G₀W₀@r²SCAN+U run on Cu2 In2 Mn1 O6 Zn1 (space group Pm, monoclinic), start: r²SCAN+U finished: Eg (G₀W₀ on r²SCAN+U) = 1.47 eV, smallest same-spin direct gap from G0W0 on top of r²SCAN+U = 1.63 eV, CBM exchange splitting (G0W0, r²SCAN+U starting point) = 0.00 eV, spin splitting ΔE_VBM (G₀W₀/r²SCAN+U) = 0.00 eV